At the r²SCAN level, Pt2PdCaB (P4/mmm) shows an ε1 at 633 nm of 6.5 and an ε″(633 nm) of 21.
At the r²SCAN level, AlZnAg2Ba (Imm2) shows an ε1 at 633 nm of -12 and an ε″(633 nm) of 13.